We ran PBEsol+DMFT on ordered TaW$_{0.8}$Mo$_{0.2}$ (P4/mmm) (under uniaxial strain of +3% in the [110] direction) and found that its electronic heat capacity coefficient is 3.020 mJ/(mol K²).
When Ir$_5$Co (Cmmm) is calculated with PBEsol+DMFT, the electronic heat capacity coefficient is 16.884 mJ/(mol K²).
We ran r2SCAN, harmonic on NaCl-type ScSe (at: L) and found that its first phonon band gap edge ratio from r2SCAN (upper/lower, 1 when there is no gap) is 1, its phonon zero-point energy computed with the r2SCAN functional is 28.6 meV atom⁻¹, its vib. entropy (298 K, r2SCAN) is 70.6 J/(mol K) and its DFT-r2SCAN frequency ω$_{min}$ of the softest mode at the high-symmetry point L (imaginary values written as negative) is 38 1/cm.
We ran r2SCAN on Ba2Pt6AlAs (R-3m) and found that its distance to the convex hull is 72 meV atom⁻¹, its cohesive energy is 5.30 eV/atom, its density of states at the Fermi level is 0.32 per eV per atom, its bare electronic specific heat coefficient γ is 7.7 mJ/(mol K²), its ρ is 11.76 g/cm^3 and its heat of formation with spin-orbit effects included is -0.785 eV/atom.
When BaMgPd$_2$In$_4$ (Amm2) is calculated with r2SCAN, the distance to the convex hull is 110 meV atom⁻¹, the cohesive energy is 3.22 eV/atom, the density of states at the Fermi level is 0.30 per eV per atom, the bare electronic specific heat coefficient γ is 5.68 mJ/(mol K²) and the ρ is 7.33 g/cm^3.
When V$_2$MoSi (P4$_2$/mmc) is calculated with PBEsol+DMFT, the electronic heat capacity coefficient is 6.320 mJ/(mol K²).
We ran r2SCAN+rVV10 on amorphous SnO2-Ga2O3-Al2O3-ZnO (24.7 mol% Ga2O3, 9.3 mol% ZnO and 8.7 mol% Al2O3, balance SnO2) (remark: a learned potential made the glass) and found that its phonon entropy S$_{ph}$ (T = 300 K) is 2.25 k_B per atom and its phonon zero-point energy is 71.9 meV atom⁻¹.
We ran r2SCAN on Rb$_2$TcF$_6$ (P-3m1) and found that its heat capacity C$_v$ at 50 K is 68.4 J/(mol K), its heat capacity C$_v$ at 100 K is 121.5 J/(mol K), its heat capacity C$_v$ at 200 K is 171.9 J/(mol K), its heat capacity C$_v$ at 298 K is 194.4 J/(mol K), its heat capacity C$_v$ at 600 K is 215.1 J/(mol K) and its heat capacity C$_v$ at 1000 K is 221.4 J/(mol K).